First-principles data

formula & symmetry & system & functional & remark & result \\
\hline
CuInGeS4 & I-4 & - & r²SCAN+rVV10 & - & net magnetic moment 0.00 μB/atom \\
monoclinic zirconia & - & defect pair of a N-on-O substitution and a Nb-on-Zr substitution (N_O–Nb_Zr) & DFT (r2SCAN) & - & metastable transition level above valence band (+4/+3) 0.50 eV; metastable transition level above valence band (+3/+2) 0.88 eV; metastable transition level above valence band (+2/+1) 0.85 eV; metastable transition level above valence band (+1/0) 0.58 eV \\
Mn6Sn2CN & P4/mmm & - & r²SCAN, quasi-harmonic to first order & - & mean linear thermal expansion at 300 K by r2SCAN 13.3 10⁻⁶/K; mean linear thermal expansion from 300 to 1000 K by r2SCAN 14.5 10⁻⁶/K; mean Grüneisen parameter at 300 K by r2SCAN 1.44; thermal pressure coefficient at 300 K by r2SCAN 3.81 MPa/K \\
CsAsS2 & Cm & - & RPA@r²SCAN & doubtful: it includes the strain energy of another functional's geometry & formation energy -0.63 eV/atom \\
NiZrF6 & Fm-3m & - & r²SCAN+U shifted to the HSE06 gap & - & refractive index at long wavelengths 1.46; electronic permittivity 2.13; refractive index at 589 nm 1.47; Abbe number 63; onset of direct absorption at 1 per μm 7.16 eV; calculated onset above band gap 0.54 eV \\
Pm-3m FeCo(110)/F-43m AlP(110) stack & - & - & r²SCAN+rVV10 with HSE06 band edges & this method failed a lab check: a barrier's change between two metals on one substrate & electron barrier 0.525 eV; hole barrier 1.74 eV \\
a-As42Ga8Se39.5Te10.5 & - & - & r²SCAN+D3 & a learned potential made the glass & formation energy -0.084 eV/atom \\
Sr2Pd4Sb3 & Cmce & - & DFT (r2SCAN) & - & reflectance (450 nm) 38 %; reflectance (550 nm) 43 %; reflectance (633 nm) 50 %; reflectance (650 nm) 51 % \\
Ti2InN & C2/m & - & DFT (PBEsol) & - & density of states within about 0.4 eV of the Fermi level 0.579 states/eV per atom \\
neodymium gallium borate & R32 & Si-on-Ga substitution (Si_Ga), growth conditions most conducive to defect formation & r²SCAN with HSE06 band edges & - & formation energy with Fermi level in mid gap 1.08 eV \\
Ca3Ga9Ge2 & Immm & - & DFT (r2SCAN) & - & mean Bader basin volume (Ca) 14.3 Å³; mean Bader basin volume (Ga) 21.1 Å³; mean Bader basin volume (Ge) 23.4 Å³ \\
Nb4CS5 & C2/m & - & DFT (r2SCAN) & - & elastic constant (C46) -9.8 GPa \\